Simulation summary

C16H14Cl2N4OZn (No. 2) by r2SCAN+rVV10 → Zn-site Vzz 4.20 ×10²¹ V/m², Zn-site field-gradient asymmetry parameter 0.97, Zn quadrupolar coupling constant CQ (absolute value) 12.4 MHz, highest Zn NQR frequency 3.30 MHz, O-site Vzz 17.9 ×10²¹ V/m², O-site field-gradient asymmetry parameter 0.68
monoclinic HfO2 (P21/c), Zr on Hf's site next to a vacancy of Hf by HSE06 hybrid DFT (remark: the host may rearrange around Zr_Hf–v_Hf(+1); a lower state of Zr_Hf–v_Hf(+1) may be missing; the host may rearrange around Zr_Hf–v_Hf(0)) → E(+/0) - E_VBM 0.74 eV, E_CBM - E(+/0) 4.95 eV
CuNbNi2 (No. 59) by r2SCAN meta-GGA → dNN(Ni–Cu) 2.48 angstrom, dNN(Nb–Ni) 2.54 angstrom
La2CaNi2 (Cmmm) by r2SCAN meta-GGA → theoretical band gap 0.00 eV
magnesium dimolybdate (No. 14) by r2SCAN meta-GGA → first-order pressure coefficient of the electronic gap -28.2 meV/GPa, theoretical change in band gap per unit volumetric strain 0.71 eV, theoretical slope of the minimum direct gap vs. ln(V/V0) 0.79 eV, modulus of hydrostatic compression 25.1 GPa
Ag2CsF8Hg (No. 2) by HSE06 hybrid DFT → theoretical band gap in one spin channel 3.48 eV
CFKO3Zn (No. 188), electrons in the conduction band by HSE06 + spin-orbit coupling → S (600 K, doping 1e+18 cm⁻³) -515 uV/K, S (600 K, doping 1e+19 cm⁻³) -318 uV/K, S (600 K, doping 1e+20 cm⁻³) -140 uV/K
La3GaTe2 (Fddd) by HSE06 hybrid DFT → heat of formation -1.45 eV/atom
Ba6GaN (No. 148) by r2SCAN meta-GGA → n(N 2p) per atom summed over filled states 4.8, normalized first moment of the occupied N 2p projected density of states about EF -2.06 eV
F6FrMo (No. 71) by r2SCAN+U shifted to the HSE06 gap → na(589 nm) 1.41, index of refraction along b at a wavelength of 589 nm 1.41, c-axis refractive index at 589 nm 1.40
In2PmPrTe4 (No. 10) by HSE06 hybrid DFT (remark: 4f levels left out) → theoretical band gap 0.08 eV
Al7As2P5 (No. 160) by r2SCAN meta-GGA → mean atomic volume 21.2 Å3/atom
C16H19NO3S (No. 1) by r2SCAN+rVV10 → electron effective mass m* along a direction tilted 15° from the reciprocal axis b* 6.1 mₑ, electron m* at 12° relative to the a axis 12 mₑ
As5AuCa8 (No. 82) by HSE06 hybrid DFT → theoretical band gap 1.46 eV
potassium lanthanum sulfide (No. 166), 600 K by r2SCAN+rVV10 → lattice thermal conductivity along the a axis within a single 100 nm grain 2.0 W/(m K), lattice contribution to the thermal conductivity along b within one grain of size 100 nm 2.0 W/(m K), c-axis lattice thermal conductivity of a single 100 nm grain 0.83 W/(m K)
Ni3Pt4In (Pmma) by r2SCAN meta-GGA → ħω_p 4.31 eV, Fermi velocity vF (rms) 4.01 ×10⁵ m/s, ρ0λ product 14.2 ×10⁻¹⁶ Ω m², lowest free-carrier plasma energy 4.19 eV, highest plasma frequency ωp in any direction 4.51 eV, electrical resistivity times electron mean free path (ρ·λ) for transport along the best axis 12.9 ×10⁻¹⁶ Ω m²